Calculated properties

Q: What does r²SCAN+rVV10 with HSE06 band edges give for cubic CdF2(111)/monoclinic Ta2O5(110), fit 2?
A: The valence offset (film less substrate) is -2.50 eV and the conduction offset (film less substrate) is -1.96 eV.

Task: estimate the r²SCAN+rVV10 with HSE06 band edges result for I4/mmm Ba2ZrO4(001) on P63/mmc WSe2(0001).
Answer: valence offset (film less substrate) -0.0513 eV and conduction offset (film less substrate) 3.14 eV

Q: What does r²SCAN+rVV10 with HSE06 band edges give for cubic GeTe(100)/cubic AlP(100), fit 2?
A: The valence offset (film less substrate) is 1.17 eV and the conduction offset (film less substrate) is -0.816 eV.

Q: What does r²SCAN+rVV10 with HSE06 band edges give for hexagonal ZnO(11-20)/cubic Ba2MgWO6(111)?
A: The valence offset (film less substrate) is 0.98 eV and the conduction offset (film less substrate) is -0.79 eV.